Computed values

Crystal & Symmetry & Case & Method & Remark & Result & measured \\
\hline
CaSi & P2$_{1}$2$_{1}$2$_{1}$ & - & r2SCAN shifted to the HSE06 gap & - & refractive index n$_{a}$ at 589 nm 3.92; n (E ∥ b, λ = 589 nm) 4.32; c-axis refractive index at 589 nm 4.58 & - \\
CuSrBa$_{3}$ & P2$_{1}$/m & - & r²SCAN & - & average Bader volume of Ba 51.4 Å^3; average Bader volume of Sr 65.4 Å^3; average Bader volume of Cu 32.0 Å^3 & - \\
SnRh$_{4}$La$_{2}$Sb$_{3}$ & P$\bar{4}$m2 & - & r²SCAN & - & tin 5s occupation number per atom 1.3; occupied Sn 5s band centre relative to E$_{F}$ -7.92 eV; tin 5p occupation number per atom 2.6; occupied Sn 5p band centre relative to E$_{F}$ -3.31 eV; antimony 5s occupation number per atom 1.5; occupied Sb 5s band centre relative to E$_{F}$ -10.24 eV & - \\
Tl$_{2}$Cd$_{3}$Sb$_{3}$ & C2/m & - & r2SCAN+rVV10 & - & barycentre of the filled part of the Sb 5s band referenced to the valence band edge E$_{v}$ -9.05 eV; antimony 5p occupation number per atom 4.0; barycentre of the filled part of the Sb 5p band referenced to the valence band edge E$_{v}$ -2.25 eV & - \\
CrMn$_{5}$O$_{12}$ & C2/m & for T = 600 K & r2SCAN+U+rVV10 & - & grain-interior phonon thermal conductivity parallel to a at 100 nm grain size 28 W/mK; b-axis lattice thermal conductivity of a single 100 nm grain 26 W/mK; phonon thermal conductivity in the c direction inside one 100 nm grain 2.1 W/mK & - \\
CrSrBaO$_{4}$ & P2$_{1}$/m & - & r2SCAN+U & - & T$_{N}$ 2.0 K; T$_{MF}$ 3.2 K; Curie-Weiss temperature θ$_{CW}$ -0.38 K & - \\
AgYO$_{3}$ & R$\bar{3}$c & - & MS-B86bl & - & D(E) averaged from about 0.2 eV below to about 0.2 eV above E$_{F}$ 0.193 states/eV per atom & - \\
Nd(OH)Se & P21/m & - & r²SCAN & - & electron effective mass along b 0.86 m0; m$_{e}$* (⊥ ab) 1.2 m0; electron effective mass along a 1.2 m0 & - \\
HfMoTe2Se2 & P-3m1 & - & rev-vdW-DF2 & - & enthalpy of formation -0.78 eV atom⁻¹ & - \\
HgSe & Pm$\bar{3}$n & - & r2SCAN+rVV10 & - & real part of the relative permittivity at 633 nm 6.6; imaginary part of the relative permittivity at 633 nm 5.7 & - \\
ordered Ga$_{0.5}$Al$_{0.5}$As & P3m1 & - & SCAN0 & - & calculated minimum direct band gap 2.360 eV & - \\
InY$_{2}$O$_{4}$Br & Cmcm & - & r²SCAN & - & E above hull 28 meV atom⁻¹; cohesion energy 5.89 eV atom⁻¹; calculated density 5.48 g cm⁻³ & - \\
PdCsTe & C2/m & - & r2SCAN+rVV10 & - & total DOS at the Fermi energy calculated with SOC 0.33 per eV per atom & - \\
kesterite SnZnCu$_{2}$S$_{4}$ & - & - & r2SCAN+SOC & The undoped crystal's own electrons and holes change the coefficient by 10 μV/K or more up to 10¹⁸ per cm³ at 600 K and up to 10¹⁹ at 900 K, and the second set's often at heavier doping and lower temperature too. Those values, of which some even have their sign reversed, hang on the gap, and on giving electrons and holes the same relaxation time. r2SCAN usually makes a gap too narrow. HSE06 gives these bands a gap of 1.32 eV & thermoelectric power of the undoped crystal at 300 K -575 uV/K; thermoelectric power of the undoped crystal at 600 K -266 uV/K; thermoelectric power of the undoped crystal at 900 K -166 uV/K & - \\
TeSe & P1 & - & r2SCAN+SOC & The undoped crystal's own electrons and holes change the coefficient by 10 μV/K or more up to 10¹⁸ per cm³ at 600 K and up to 10¹⁹ at 900 K, and the second set's often at heavier doping and lower temperature too. Those values hang on the gap, and on giving electrons and holes the same relaxation time. r2SCAN usually makes a gap too narrow. HSE06 gives these bands a gap of 0.86 eV & undoped electrical conductivity over relaxation time along the best-conducting direction at 300 K 7.4e-05 ×10¹⁸ per Ω m s; undoped electrical conductivity over relaxation time along the best-conducting direction at 600 K 0.045 ×10¹⁸ per Ω m s; undoped electrical conductivity over relaxation time along the best-conducting direction at 900 K 0.57 ×10¹⁸ per Ω m s; undoped electrical conductivity normalised by relaxation time τ (second principal axis, 300 K) 4.1e-05 ×10¹⁸ per Ω m s; undoped electrical conductivity normalised by relaxation time τ (second principal axis, 600 K) 0.024 ×10¹⁸ per Ω m s; undoped electrical conductivity normalised by relaxation time τ (second principal axis, 900 K) 0.29 ×10¹⁸ per Ω m s & - \\
TlIO$_{3}$ & R3m & - & r²SCAN & signs depend on the cell's orientation & electronic part of the linear electro-optic coefficient r$_{33}$ 1.76 pm/V; electronic part of the linear electro-optic coefficient r$_{51}$ 1.01 pm/V; electronic part of the linear electro-optic coefficient r$_{22}$ -0.53 pm/V; electronic part of the linear electro-optic coefficient r$_{13}$ 0.86 pm/V & - \\
Cu(110) (Fm$\bar{3}$m)/Bi$_{2}$Sn$_{2}$O$_{7}$(110) (Fd$\bar{3}$m) & - & - & r2SCAN+rVV10 & this method failed a lab check: work of separation & ideal work of separation (W$_{sep}$) 0.96 J/m2 & - \\
TlSbP$_{2}$S$_{6}$ & P2$_{1}$ & arsenic-on-sulfur substitution (As$_{S}$), 2a (0.17, 0.41, 0.52) & r2SCAN+rVV10 with HSE06 band edges & - & zero-phonon line energy E$_{ZPL}$ for capture of a hole by the defect with charge -2 2.26 eV; d$_{FC}$ (hole capture, initial charge state -2) 0.62 eV; average phonon energy for hole capture in charge state -2 16 meV; lower-bound Huang-Rhys factor for capture of a hole by the defect with charge -2 39.0; classical hole capture barrier (q = -2) 1.09 eV; vertical emission energy for radiative hole capture by the -2 state 1.64 eV & - \\
Sn$_{2}$Pt$_{5}$ & P4/mmm & under uniaxial strain of +2% in the [110] direction, other dimensions fixed & r²SCAN & - & calculated bandgap energy 0.00 eV & - \\
CoAsS & Pca21 & - & r²SCAN & signs depend on the cell's orientation & NLO coefficient d33 -55.9 pm/V; NLO coefficient d32 -19.7 pm/V; NLO coefficient d31 -0.73 pm/V & - \\
Zn$_{2}$PdMo & P4/mmm & - & HSE06 & - & Debye temperature Θ$_{D}$ from the average sound velocity 343.4 K & - \\
HgCd2Te3 & Cmc21 & - & r2SCAN+rVV10 & - & mercury 5d occupation number per atom 10; barycentre of the filled part of the Hg 5d band referenced to the valence band edge E$_{v}$ -6.76 eV; cadmium 4d occupation number per atom 10; barycentre of the filled part of the Cd 4d band referenced to the valence band edge E$_{v}$ -8.47 eV; tellurium 5s occupation number per atom 1.9; barycentre of the filled part of the Te 5s band referenced to the valence band edge E$_{v}$ -11.02 eV & - \\
GaZn$_{2}$Mg & Cmcm & - & r²SCAN & - & elastic shear modulus 39.8 GPa; E-modulus 101 GPa; Poisson's ratio 0.27; calculated density 5.57 g cm⁻³; bulk modulus under hydrostatic loading 71.5 GPa; universal anisotropic index 0.54 & - \\
AgTaCl6 & R-3 & -0.75% biaxial strain in the (0001) plane & HSE06 & - & lowest zone-centre optic mode frequency (negative when imaginary) 33.15 cm^-1 & - \\
Dion–Jacobson layered perovskite Nb$_{3}$Sr$_{2}$CsO$_{10}$ & - & - & r²SCAN & - & electron effective mass in the ab plane 0.30 m0 & - \\
SrBe$_{2}$P$_{2}$O$_{8}$ & P2$_{1}$/c & - & r²SCAN & - & E above hull 0.0 meV atom⁻¹; cohesion energy 5.92 eV atom⁻¹; calculated density 3.24 g cm⁻³ & density 3.244 g/cm³ (strontiohurlbutite, calculated from X-ray cell, X-ray diffraction) \\
ZrFe4Al8 & I4/mmm & - & r²SCAN & - & d ln M/d ln V 1.64; bulk modulus under hydrostatic loading 129 GPa & - \\
ZnKAs & P6$_{3}$/mmc & n-type carriers & HSE06+SOC & - & maximum power factor per unit relaxation time (PF/τ) at 300 K 1.5 ×10¹⁰ W/(m K² s); maximum power factor per unit relaxation time (PF/τ) at 600 K 8.6 ×10¹⁰ W/(m K² s); maximum power factor per unit relaxation time (PF/τ) at 900 K 27 ×10¹⁰ W/(m K² s) & - \\
CuMgSe$_{2}$O$_{8}$ & P2$_{1}$/c & for T = 600 K & r²SCAN & - & 50% thermal conductivity accumulation frequency at 100 nm grain size 60 cm^-1; 90% thermal conductivity accumulation frequency at 100 nm grain size 235 cm^-1 & - \\
WTiTh$_{2}$N$_{6}$ & R3 & - & AFQMC on the volume (with the RPA's size correction) & - & V$_{0}$ (AFQMC) 12.61 Å³ per atom; relative change in cell volume on going from DFT to auxiliary-field QMC -0.4 % & - \\
BiCuSnTe3 & P21/m & - & r2SCAN+rVV10 & - & bulk modulus 30 GPa & - \\
WRuO$_{4}$ & Cmmm & - & PBEsol+DMFT & - & calculated bandgap energy 0.00 eV & - \\